Simulation summary

r2SCAN predicts that Y$_2$OS$_2$ (space group P2$_1$/c, no. 14) has a density of 4.43 g/cm3, an energy relative to competing phases of 11 meV atom⁻¹ and a crystal binding energy relative to isolated atoms of 6.35 eV/atom.
PBEsol gives Heusler YPd$_2$In a density of 9.234 g/cm3, an average nearest-neighbor distance of 2.898 Å, a unit cell dimension a of 6.692 Å and an average distance from the Pd site to its 8 nearest neighbors of 2.898 Å.
r2SCAN+U gives CdFeMo$_2$O$_8$ (space group P2, no. 3) a density of 5.71 g/cm3.
r2SCAN predicts that Lu6MnBi2 (space group P-62m) has a density of 10.57 g/cm3, an energy relative to competing phases of -43 meV atom⁻¹, a crystal binding energy relative to isolated atoms of 4.22 eV/atom and a DOS at the Fermi level of 0.46 per eV per atom.
r2SCAN+rVV10 predicts that Cs2NbO3Cl (space group P4mm) has a density of 4.78 g/cm3 and a crystal binding energy relative to isolated atoms of 5.19 eV/atom.
r2SCAN gives NbCrSi (space group P-62m, no. 189) a density of 6.53 g/cm3, a crystal binding energy relative to isolated atoms of 5.33 eV/atom and a DOS at the Fermi level of 0.48 per eV per atom. In experiments on it, the density is 6.6 g/cm³ (Fe2P type, direct density measurement).
r2SCAN+U predicts that Na$_2$VO$_3$ (space group Fddd, no. 70) has a density of 3.77 g/cm3 and an energy relative to competing phases of 84 meV atom⁻¹.
PBEsol gives rock-salt MgSe (space group Fm-3m, no. 225) a density of 4.243 g/cm3, an average nearest-neighbor distance of 2.724 Å, a unit cell dimension a of 5.448 Å and an average distance from the Mg site to its 6 nearest neighbors of 2.724 Å. Experimentally, MgSe (Fm-3m) has a density of 4.2 g/cm³ (rock salt) and a = 5.45 Å (rock-salt, 298 K).
r2SCAN predicts that rutile-type RuO$_2$ has a density of 7.03 g/cm3, an energy relative to competing phases of -208 meV atom⁻¹, a crystal binding energy relative to isolated atoms of 5.19 eV/atom and a DOS at the Fermi level of 0.38 per eV per atom. Experimentally, it has a density of 6970 kg/m³, or 6.97 g/cm³ (tetragonal, 298 K) and a cohesive energy of 5.02 eV per atom (heats of formation).
r2SCAN gives AgHg$_2$GaTe$_4$ (space group P-4m2, no. 115) a density of 6.72 g/cm3, an energy relative to competing phases of 83 meV atom⁻¹, a crystal binding energy relative to isolated atoms of 2.15 eV/atom and a DOS at the Fermi level of 0.19 per eV per atom.
r2SCAN+rVV10 predicts that NaPt$_2$Se$_3$ (space group R-3m, no. 166) has a density of 8.01 g/cm3, an energy relative to competing phases of 11 meV atom⁻¹ and a crystal binding energy relative to isolated atoms of 4.21 eV/atom.
r2SCAN+rVV10 gives maldonite (Au$_2$Bi) a density of 15.77 g/cm3, an energy relative to competing phases of 14 meV atom⁻¹, a crystal binding energy relative to isolated atoms of 3.38 eV/atom and a DOS at the Fermi level of 0.21 per eV per atom. In the lab, Au2Bi (Fd-3m) shows a density of 15.46 g/cm³ (maldonite, synthetic).